Compound	Space group	Theory	Result
monoclinic GdInGa2O6	Cm	SevenNet-l3i5 (machine-learned potential)	cell volume V 260.0 Å³; number of atoms in the cell 20
MnCoPt2Ni2	P2/m	DFT (PBEsol)	cell volume V 74.55 Å³; number of formula units Z 1
orthorhombic barium telluride (BaTe)	Immm	r²SCAN+rVV10	cell volume V (12 atoms) 470.8 Å³
orthorhombic In4Al2B2Sb5As3	Imm2	r2SCAN meta-GGA	cell volume V 861.6 Å³; number of atoms in the cell 32; volume per atom 26.93 Å³
rhombohedral Ta3Al2S6	R32	DFT (PBEsol)	cell volume V (hexagonal axes, 33 atoms) 575.0 Å³
RbGdZnTe3	Cmcm	r²SCAN+rVV10	cell volume V (24 atoms) 820.1 Å³
BeGeAs2	P3m1	PET-MAD-S 1.6 (machine-learned potential)	cell volume V (Z = 1) 80.21 Å³
PbSeO3	P21/m	DFT-LDA	cell volume V 151.3 Å³; number of formula units Z 2; volume per atom 15.13 Å³
SnHf5N8	F-43m	PET-OMat-S (machine-learned potential)	cell volume V 748.2 Å³; number of atoms in the cell 56; volume per atom 13.36 Å³
In3Al4P4Bi3	R3m	HSE06 hybrid DFT	cell volume V (hexagonal axes, Z = 3) 1157 Å³
tetragonal SrIr2O5	P4_2/mnm	r2SCAN meta-GGA	cell volume V (32 atoms) 394.6 Å³
FrRbNaSb	P-3m1	PET-MAD-S 1.6+D3(BJ) (machine-learned potential)	cell volume V (8 atoms) 344.9 Å³
rhombohedral KPrTe2	R-3m	r²SCAN+rVV10	cell volume V (hexagonal axes, 12 atoms) 449.0 Å³
orthorhombic SrCa3O4	Cmmm	r2SCAN meta-GGA	cell volume V (16 atoms) 233.8 Å³
TlSe-type thallium indium diselenide	-	DFT-LDA	cell volume V (16 atoms) 415.5 Å³
LiMn(O2)(PO4)	P42/m	HSE06 hybrid DFT	cell volume V (Z = 2) 186.8 Å³
hexagonal TiPdP	P-62m	r2SCAN meta-GGA	cell volume V (Z = 3) 129.6 Å³
rhombohedral KCoSe2	R3m	HSE06 hybrid DFT	cell volume V (hexagonal axes, Z = 3) 254.7 Å³
trigonal TaW3N6	P-31m	r2SCAN meta-GGA	cell volume V (20 atoms) 230.6 Å³; volume per atom 11.53 Å³
Y3Ru2Ni	P4/mmm	DFT-LDA	cell volume V 109.4 Å³; number of formula units Z 1; volume per atom 18.23 Å³
orthorhombic YScAl2N4	Fmmm	SevenNet-0 (machine-learned potential)	cell volume V 704.9 Å³; number of formula units Z 8
MgTa2O6	P42/mnm	HSEsol	cell volume V (18 atoms) 201.2 Å³
hexagonal HfPtNiGa	P-6m2	r2SCAN meta-GGA	cell volume V (Z = 2) 125.2 Å³
orthorhombic ZrPd2Cu	Pmmn	MACE-MPA-0 (machine-learned potential)	cell volume V (8 atoms) 128.3 Å³
CaTaBiO6	F-43m	DFT (PBEsol)	cell volume V (36 atoms) 516.5 Å³; volume per atom 14.35 Å³
tetragonal ThTc2Si2	I4/mmm	r²SCAN+SOC	cell volume V 177.5 Å³; number of atoms in the cell 10; volume per atom 17.75 Å³
ThS	Fm-3m	AM05	cell volume V 180.4 Å³; number of atoms in the cell 8; volume per atom 22.55 Å³
Hf2Si2TeSe	P4mm	PET-MAD-S 1.6 (machine-learned potential)	cell volume V (6 atoms) 124.1 Å³
orthorhombic Ca2BiTaO6	Pmm2	DFT (PBEsol)	cell volume V (10 atoms) 163.1 Å³; volume per atom 16.31 Å³
hexagonal SrAgSi	P6_3/mmc	r2SCAN meta-GGA	cell volume V 151.6 Å³; number of atoms in the cell 6; volume per atom 25.26 Å³
hexagonal Ca5Au3	P6_3/mcm	r2SCAN meta-GGA	cell volume V (Z = 2) 445.8 Å³
hexagonal YZnGe	P6_3/mmc	r2SCAN meta-GGA	cell volume V 121.2 Å³; number of formula units Z 2; volume per atom 20.20 Å³